a Ni₃S₂(101̄1)/MnPt(001) stack was studied in r²SCAN+rVV10, where its work of separation equals 2.63 J/m², its shortest distance across equals 2.32 Å and its contact potential equals 0.204 eV. a hexagonal GaN(101̄0)/MgS(100) stack was studied in r²SCAN+rVV10, where its work of separation equals 0.970 J/m², its shortest distance across equals 2.13 Å and its interface dipole equals 0.490 eV. Within r²SCAN+rVV10, a CuAu₃(100)/LaZn(110) stack is found to have a work of separation of 2.93 J/m², a shortest distance across of 2.45 Å and a contact potential of 1.74 eV. Within r²SCAN+rVV10, an In(001)/TaIr₃(110) stack, lattice match 4 is found to have a work of separation of 3.64 J/m², a shortest distance across of 2.67 Å and a contact potential of -0.557 eV. Within r²SCAN+rVV10, an InP(110)/AlInP₂(100) [zincblende (110)] stack is found to have a work of separation of 2.00 J/m², a shortest distance across of 2.36 Å and an interface dipole of -0.181 eV. Within r²SCAN+rVV10, a RbLaO₂(101̄4)/LaOF(101) stack is found to have a work of separation of 0.748 J/m², a shortest distance across of 2.39 Å and an interface dipole of -1.24 eV. a triclinic HfZrO₄(101) [baddeleyite (-101)]/Ag₄SiO₄(111) stack was studied in r²SCAN+rVV10, where its work of separation equals 1.44 J/m², its shortest distance across equals 2.04 Å and its interface dipole equals -1.47 eV. Within r²SCAN+rVV10, the B-terminated HfB₂(0001) (aluminium diboride type)–Al(001) interface is found to have a work of separation of 3.54 J/m², a work of adhesion (at most twice the metal's surface energy) of 2.39 J/m², a contact angle of 0 degrees and a spacing of 1.82 Å. Within r²SCAN+rVV10, a Li(110)/PtCoO₂(011̄2) stack is found to have a work of separation of 2.61 J/m², a shortest distance across of 1.92 Å and a contact potential of -1.85 eV. a FePt(101)/BeO₂H₂(101) stack was studied in r²SCAN+rVV10 (remark: this method failed a lab check: work of separation), where its work of separation equals 0.831 J/m². a GaSb(110)/Mg₂Sn(110) stack, lattice match 3 was studied in r²SCAN+rVV10, where its work of separation equals 0.833 J/m², its shortest distance across equals 2.71 Å and its interface dipole equals 0.310 eV. Within r²SCAN+rVV10, an AlP(110)/Sr₃P₄(010) stack is found to have a work of separation of 0.911 J/m², a shortest distance across of 2.42 Å and an interface dipole of 1.50 eV.